Calculated properties

1. KSbS2 (C2/c, monoclinic): DFT (PBE) density 2.99 g/cm³, energy above competing phases -38 meV/atom, cohesive energy 3.18 eV/atom [measured: density 3.19 g/cm³ (direct density measurement)]
2. RbSrPSe2S2 (Pnma, orthorhombic): r2SCAN+rVV10 density 3.65 g/cm³, cohesive energy 3.84 eV/atom